Simulation summary

Crystal, Symmetry, System, Functional, Calculated band gap [eV]
CsGeS3, "P-1, No. 2", keeping the CsSnS3 lattice, LDA, 1.20
CoCaCl4, "Cmcm, No. 63", -, r2SCAN+U+rVV10, 3.33